Simulation summary

| Crystal | Symmetry | Functional | Result |
|---|---|---|---|
| cristobalite-type PON | I2_12_12_1 | DFT-r2SCAN | elastic constant C11 135 GPa; elastic constant C12 -33.2 GPa; elastic constant C13 52.5 GPa; elastic constant C22 146 GPa; elastic constant C23 39.6 GPa; elastic constant C33 162 GPa |
| Ag1 Al1 Br3 Cl1 | P1 | r2SCAN+rVV10 | Ag 4d PDOS per atom integrated over occupied states 9.9; VBM-referenced center of mass of the occupied Ag 4d partial DOS -1.63 eV; Al 3p PDOS per atom integrated over occupied states 1.5; Br 4p PDOS per atom integrated over occupied states 5.4; VBM-referenced center of mass of the occupied Br 4p partial DOS -1.96 eV; Cl 3p PDOS per atom integrated over occupied states 5.5 |